Simulation summary

## NbPtGe (space group #62)
r²SCAN results
bulk modulus: 204 GPa

## Y5Ru2Pt (space group #140)
r²SCAN results
log moment slope with log volume: 7.10
hydrostatic bulk modulus: 72.1 GPa

## Ca2Pt6P (space group #12)
r²SCAN results
theoretical band gap: 0.0 eV

## SnBi (space group #69), Sn-119 Mossbauer data
r2SCAN+rVV10 results
isomer shift against CaSnO3 or SnO2 (Sn): 2.58 mm/s
quadrupole splitting (Sn): -0.51 mm/s
field gradient Vzz (Sn): 5.69 ×10²¹ V/m²
field gradient's asymmetry (Sn): 0.71

## Zn2GeSiN4 (space group #4), missing Zn atom, site 2a at 0.08 0 0.37, in equilibrium with the phases into which the crystal would decompose
r2SCAN with HSE06 band edges results
remark: further charges may be stable
formation energy with Fermi level at valence band top (charge -1): 6.58 eV
formation energy with Fermi level at valence band top (charge -2): 8.29 eV

## MnPdGa2 (space group #123)
r²SCAN results
bulk modulus: 118 GPa

## Ti2MoNi (space group #225)
MVS results
density of states within about 0.2 eV of the Fermi level: 0.501 states/eV per atom
mean Fermi velocity: 3.606 10⁵ m/s

## ScMnP (space group #62), elements: metals
r²SCAN results
energy of the cheapest swap of two unlike atoms: 2.04 eV

## Sc12Ni6Au (space group Im-3)
r²SCAN results
formation energy: -0.4 eV/atom

## Nd2Ta2O7Cl2 (40-1) (space group #12), Cl-terminated, with O beneath, from the bulk band edges
HSE06 results
remark: 4f levels left out
surface ionization energy: 8.1 eV

## InAlS3 (space group Cmc21), sheet, 1 layer
HSE06+BSE results
binding energy of the lowest direct exciton: 0.757 eV
energy of the lowest bright exciton: 2.603 eV

## Cs2Cu2CrS4 (space group P42/mcm)
r2SCAN shifted to the HSE06 gap results
refractive index at 589 nm (across c): 2.38
refractive index at 589 nm (along c): 2.48

## GaGeTe on SnS
r2SCAN+rVV10 results
binding energy: 16.3 meV/Å²
spacing: 3.58 Å

## potassium metatitanate (K2TiO3) (space group #63), Cl atom occupying an O lattice site, site 4c at 0 0.84 0.25
r2SCAN with HSE06 band edges results
emission width at 300 K (hole capture at charge 0): 0.68 eV

## P2Te2O9 (space group #9), N atom occupying an O lattice site, site 4a at 0.48 0.11 0.39, in the growth that favours it most
r2SCAN with HSE06 band edges results
formation energy with Fermi level at valence band top (charge +3): 0.98 eV
formation energy with Fermi level at valence band top (charge +2): 2.10 eV
formation energy with Fermi level at valence band top (charge 0): 3.36 eV
formation energy with Fermi level at valence band top (charge -1): 5.15 eV

## TiWO4 (space group #65)
r2SCAN+U results
mean electron effective mass: 1.00 m_e

## Ba2Ti4O9F2 (space group #12), conduction electrons
HSE06+SOC results
highest power factor over relaxation time (300 K): 11 ×10¹⁰ W/(m K² s)
highest power factor over relaxation time (600 K): 16 ×10¹⁰ W/(m K² s)
highest power factor over relaxation time (900 K): 21 ×10¹⁰ W/(m K² s)

## RbMnSn2I8 (space group #2)
r2SCAN+U+rVV10 results
sizes of spin moments (with spin-orbit coupling, Mn): 4.52 μB

## FeTi3V2(PO4)6 (space group #146)
r2SCAN+U results
bulk modulus: 134 GPa

## c-zirconia (111), O-terminated, with Zr beneath
r²SCAN results
theoretical gap at face: 3.89 eV

## LiTlTe2 (space group I-42d)
r2SCAN shifted to the HSE06 gap+SOC results
theoretical onset above band gap: 0.05 eV
onset of direct absorption at 10 per μm: 1.81 eV
direct absorption at 589 nm: 29 per μm
efficiency of an ideal solar cell 0.5 μm thick by direct absorption: 31.5 %

## RbPb2Br5 (space group #140)
r2SCAN+rVV10 results
mean Bader basin volume (Rb): 27.3 Å³
mean Bader basin volume (Pb): 24.0 Å³
mean Bader basin volume (Br): 35.7 Å³

## Gd2Sc2Ge2C (space group #139)
r²SCAN results
resistivity times mean free path along worst axis: 231 ×10⁻¹⁶ Ω m²

## Al2V2O7 (space group #15), at 300 K
r2SCAN+U results
lattice thermal conductivity within one 100 nm grain (a): 4.1 W/(m K)
lattice thermal conductivity within one 100 nm grain (b): 3.9 W/(m K)
lattice thermal conductivity within one 100 nm grain (c): 3.7 W/(m K)

## FeNi7B4 (space group #35), +3% shear strain between [001] and [010]
OFR2 results
net magnetic moment: 0.2 μB/atom

## hexagonal antiperovskite Ba3SbN, native N interstitial
r2SCAN+rVV10 with HSE06 band edges results
transition level below conduction band (+2/+1): 1.22 eV
transition level above valence band (+1/0): 0.55 eV
transition level below conduction band (+1/0): 0.89 eV
transition level above valence band (0/-1): 0.83 eV
transition level below conduction band (0/-1): 0.61 eV

## Pt3CuB (space group #12)
r²SCAN results
mean Bader basin volume (Pt): 17.0 Å³
mean Bader basin volume (Cu): 12.5 Å³
mean Bader basin volume (B): 5.7 Å³

## ZnHg2Te3 (space group #36)
PBEsol results
volume: 32 Å³/atom

## BaIn2Al2 (space group #139)
r²SCAN results
absorption of a small sphere in water (400 to 700 nm): 10 μm²/μm³
absorption of a small sphere in water (700 to 1350 nm): 4.5 μm²/μm³

## K2Ca6Si4O15 (space group #13)
r²SCAN results
volume: 13 Å³/atom

## RbCaZrF7 (space group #63)
r²SCAN results
energy above hull: 0.0 meV/atom
cohesive energy: 5.43 eV/atom
density: 3.55 g/cm³

## Fr2CoSe2 (space group #72)
r2SCAN+rVV10 results
electrons per atom (filled shells, Co 3d): 7.5
band centre from the valence band top (filled shells, Co 3d): -2.18 eV
electrons per atom (filled shells, Se 4p): 5.2
band centre from the valence band top (filled shells, Se 4p): -1.99 eV